First-principles data

Calculations on Zr$_2$TiC$_3$ in P$\bar{3}$m1 with r2SCAN yield a unit cell volume (Z = 1) of 72.66 Å³ and a volume per atom of 12.11 Å³.
Calculations on Rb2PdI5 in No. 12 with r2SCAN yield a unit cell volume (32 atoms) of 1389 Å³.